First-principles data

When Na3Zn2PdO6 (C2/m) is calculated with DFT (r2SCAN), the Zn 3d orbital occupancy per atom is 9.9, the centre of gravity of the occupied Zn 3d states with respect to the Fermi energy is -4.61 eV, the Pd 4d orbital occupancy per atom is 7.8, the centre of gravity of the occupied Pd 4d states with respect to the Fermi energy is -3.87 eV, the O 2p orbital occupancy per atom is 5.1 and the centre of gravity of the occupied O 2p states with respect to the Fermi energy is -2.50 eV. We ran DFT (r2SCAN) on Ba$_{3}$LaInO$_{6}$ (R-3c) and found that its √⟨u²⟩ per Cartesian component for Ba at 298 K is 0.087 Å, its √⟨u²⟩ per Cartesian component for La at 298 K is 0.077 Å, its √⟨u²⟩ per Cartesian component for In at 298 K is 0.072 Å and its √⟨u²⟩ per Cartesian component for O at 298 K is 0.100 Å. We ran DFT (r2SCAN) on the complex formed by a F interstitial defect and an O interstitial defect in zinc-blende SiGe (F-43m) (atomically ordered alloy) and found that its (1+/1−) CTL above the VBM is 0.20 eV. We ran r2SCAN+rVV10 on K$_{2}$AgNpCl$_{8}$ (P2/m) and found that its saturation magnetisation μ_0M_s is 0.065 T. When a random alloy of Cd0.629Mg0.371Se (F-43m) is calculated with r2SCAN+rVV10, the average nearest-neighbor distance d(Cd–Se) is 2.64 Å and the average nearest-neighbor distance d(Mg–Se) is 2.57 Å. We ran DFT (r2SCAN) on Co$_{2}$NiPt$_{8}$ (C2/m) and found that its net magnetic moment μ is 0.7 μB per atom. We ran HSE06 + spin-orbit coupling on HgCd$_{4}$Te$_{5}$ (R3m) and found that its intrinsic a-axis conductivity per unit relaxation time (σ$_{a}$/τ) at T = 600 K is 0.0020 ×10¹⁸ per Ω m s and its intrinsic a-axis conductivity per unit relaxation time (σ$_{a}$/τ) at T = 900 K is 0.040 ×10¹⁸ per Ω m s. We ran DFT (r2SCAN) on HfTi$_{5}$N$_{6}$ (C2/m) and found that its bulk modulus B$_{0}$ is 287 GPa. When CaMg$_{2}$Ti$_{2}$O$_{7}$ (Cmc2$_{1}$) is calculated with DFT (r2SCAN), the stiffness coefficient c$_{11}$ is 294 GPa, the stiffness coefficient c$_{12}$ is 99.0 GPa, the stiffness coefficient c$_{13}$ is 125 GPa, the stiffness coefficient c$_{22}$ is 263 GPa, the stiffness coefficient c$_{23}$ is 123 GPa and the stiffness coefficient c$_{33}$ is 286 GPa. We ran hybrid DFT (HSE06) on Os$_{3}$As$_{2}$ (P-3m1) (applied [0001]–[11-20] shear of +4.5%) and found that its wavenumber of the lowest-lying optical phonon at the Brillouin zone centre (negative if imaginary) is 81.78 cm^-1. When Sc$_{4}$Ti$_{3}$O$_{12}$ (P1) is calculated with DFT (r2SCAN) (remark: signs depend on the cell's orientation), the electro-optical coefficient r11 is -7.51 pm/V, the electro-optical coefficient r31 is -3.78 pm/V, the electro-optical coefficient r21 is -3.41 pm/V, the electro-optical coefficient r62 is -3.00 pm/V, the electro-optical coefficient r12 is 2.67 pm/V and the electro-optical coefficient r33 is 2.27 pm/V. When Tl$_{4}$Ho$_{3}$PuS$_{8}$ (R-3m) is calculated with r2SCAN+rVV10 (remark: 4f levels left out), the energy above hull (E$_{hull}$) is 2 meV atom⁻¹, the mass density is 7.31 g/cm^3 and the net moment of the non-4f electrons is 0.00 μB per formula unit. When BaLa$_{2}$GeS$_{2}$ (P-3m1) is calculated with DFT (r2SCAN), the net magnetic moment μ is 0.0 μB per atom. We ran DFT (r2SCAN) on TiCo3H (Pm-3m) and found that its closest Co–H contact distance is 1.81 Å and its closest Ti–Co contact distance is 2.55 Å. We ran r2SCAN+rVV10 on NbTeSe4 (C2/c) and found that its ε″ (interband, 0.5 eV) is 29, its ε″ (interband, 0.75 eV) is 18, its ε″ (interband, 1 eV) is 15, its ε″ (interband, 1.25 eV) is 16, its ε″ (interband, 1.5 eV) is 15 and its ε″ (interband, 2 eV) is 17. When WMoTe4 (Pmma) (temperature: 300) is calculated with r2SCAN+rVV10, the max. principal κ$_{L}$ (300 K, BTE, r2SCAN) is 24.13 W/m-K, the directionally averaged lattice thermal conductivity κ$_{l}$ at 300 K for a monoisotopic composition (Peierls–Boltzmann equation, r2SCAN) is 16.82 W/m-K, the four-phonon contribution to the total scattering rate of heat-carrying phonons at 300 K (BTE, r2SCAN) is 2.8 %, the phonon mean free path at 50% cumulative lattice thermal conductivity at 300 K (BTE, r2SCAN) is 139.1 nm, the aa component of the lattice thermal conductivity tensor at 300 K (BTE with r2SCAN force constants) is 2.53 W/m-K and the lattice thermal conductivity along the b axis at 300 K (BTE, r2SCAN) is 24.13 W/m-K.